Calculated properties

r2SCAN run on Fe4RuSc [F-43m] finished: conventional cell volume = 327.1 Å³, number of formula units Z = 4
PBE run on Br3Cl3La2 [Pm] finished: conventional cell volume = 239.5 Å³, number of formula units Z = 1
LDA run on Y2GeBr2 [C2/m] finished: conventional cell volume (Z = 2) = 267.5 Å³, volume per atom = 26.75 Å³
r2SCAN run on MgIn2 [R32] finished: conventional cell volume (hexagonal axes) = 437.3 Å³, number of atoms in the cell = 18